Simulation summary

Ag4CaBa3Se2Te2F4 (I4mm) by HSE06 => unit cell volume 736.9 Å³, number of atoms in the cell 32
Ti5Ge3 (P6_3/mcm) by PBE => unit cell volume (16 atoms) 259.9 Å³